Within r2SCAN+rVV10, Ag$_3$ZrTe$_4$ [P$\bar{4}$3m] is found to have a mean Bader basin volume (Ag) of 24.0 Å³, a mean Bader basin volume (Zr) of 16.0 Å³ and a mean Bader basin volume (Te) of 41.3 Å³. Within DFT (r2SCAN), Sc2Zr4Sn3N3 [C2/c] is found to have a states at Fermi level with spin-orbit coupling of 0.41 per eV per atom. A Mg-on-Al substitution in α-CuAlCl$_4$ was studied in r2SCAN with HSE06 band edges (remark: further charges may be stable), where its unpaired electrons (charge 0) equals 1 and its unpaired electrons (charge -1) equals 0.00. Within DFT (r2SCAN), La$_2$AuZn$_{16}$ [R3m] is found to have a resistivity times mean free path along worst axis of 25.8 ×10⁻¹⁶ Ω m². Within DFT (r2SCAN), SmNiGe [Pnma] is found to have a permittivity at 633 nm (ε1) of 4.2 and a permittivity at 633 nm (ε2) of 14. Within DFT (r2SCAN), NiPt$_3$ [Pmmm] is found to have a colour CIELAB (L*) of 88, a colour CIELAB (a*) of -2, a colour CIELAB (b*) of 5 and a colour CIELAB (C*) of 5. La$_2$MgIr$_3$P$_4$ [P$\bar{4}$m2] was studied in DFT (r2SCAN), where its interband ε2 (0.5 eV) equals 40, its interband ε2 (0.75 eV) equals 24, its interband ε2 (1 eV) equals 22, its interband ε2 (1.25 eV) equals 20, its interband ε2 (1.5 eV) equals 13 and its interband ε2 (2 eV) equals 9.3. Sc$_3$ZnIn [Cmcm] was studied in DFT (r2SCAN), where its electrons per atom (filled shells, In 5p) equals 3.0 and its band centre from the Fermi level (filled shells, In 5p) equals -2.25 eV. Within DFT (r2SCAN), ordered CdSe$_{0.2}$S$_{0.8}$ [R3m] is found to have a lattice thermal conductivity along a at 300 K by the Boltzmann equation in r2SCAN of 8.39 W/(m K), a lattice thermal conductivity along b at 300 K by the Boltzmann equation in r2SCAN of 8.39 W/(m K), a lattice thermal conductivity along c at 300 K by the Boltzmann equation in r2SCAN of 7.55 W/(m K), a free path beyond which half of the heat is carried at 300 K by the Boltzmann equation in r2SCAN of 145.5 nm, a mean lattice thermal conductivity with one isotope of each element at 300 K by the Boltzmann equation in r2SCAN of 8.36 W/(m K) and a share of the heat-carrying phonons' scattering that is by four-phonon collisions at 300 K by the Boltzmann equation in r2SCAN of 33.0 %. RbAgScCl$_5$ [C2/c] was studied in r2SCAN + spin-orbit coupling, where its valence spin splitting equals 0.00 meV, its valence spin splitting coefficient α equals 0.00 eV Å, its conduction spin splitting equals 0.00 meV and its conduction spin splitting coefficient α equals 0.00 eV Å. Within r2SCAN+rVV10, C$_8$H$_8$HgN$_4$S$_2$ [Fdd2] is found to have an energy above hull of 250 meV/atom, a cohesive energy of 4.59 eV/atom, a density of 2.57 g/cm³ and a formation energy with spin-orbit coupling of 0.042 eV/atom. BeSiP$_2$ [I$\bar{4}$2d] (for T = 300 K) was studied in DFT (r2SCAN), where its cubic forces at classical thermal displacements percent of harmonic equals 14, its four phonon percent of heat carrying phonons scattering equals 5 and its tunnelling percent of conductivity equals 0.00. Within DFT (PBEsol), Ir substituting for Ru (site 1 of 2) in Hf5Ru3 [P4/mmm] (1 in 12) is found to have a substitution energy of -0.56 eV. Within r2SCAN+SOC, O [P4$_2$/mnm] is found to have a largest spin moment on one atom of 0.831 μB and a largest orbital moment on one atom, in size of 0.001 μB. V$_4$Nb [R$\bar{3}$m] (under 12 GPa pressure) was studied in DFT (r2SCAN) (remark: without LO-TO splitting), where its highest zone-center phonon frequency equals 257 cm-1. CsZn4As3 [P4/mmm, tetragonal] was studied in DFT (r2SCAN), where its electrons per atom (filled shells, As 4p) equals 4.7 and its band centre from the valence band top (filled shells, As 4p) equals -2.79 eV.